Calculated properties

According to HSE06 hybrid DFT, BaAg2CuF6 (P2_1/c, #14) has a largest sphere-integrated Cu moment magnitude of 0.82 Bohr magnetons.
At the r2SCAN+rVV10 level, PbZnInCl5 (C2/c) shows an EFG Vzz (In) of 6.33 ×10²¹ V/m², an asymmetry parameter of the electric field gradient at In of 0.64, a magnitude of the In quadrupole coupling constant of 118 MHz and a highest ν_NQR(In) of 19.0 MHz.
According to r2SCAN+rVV10, Ba2PdPH (P2_1/m, #11) has a barium 5p occupation number per atom of 6.0, a barycentre of the filled part of the Ba 5p band referenced to the valence band edge Ev of -13.90 eV, a palladium 4d occupation number per atom of 9.5, a barycentre of the filled part of the Pd 4d band referenced to the valence band edge Ev of -2.99 eV, a phosphorus 3p occupation number per atom of 4.7 and a barycentre of the filled part of the P 3p band referenced to the valence band edge Ev of -2.16 eV.
According to GW (G₀W₀@r2SCAN), ordered ZnSe0.2S0.8 (I-4m2, #119) has a theoretical E_gap of 3.36 eV.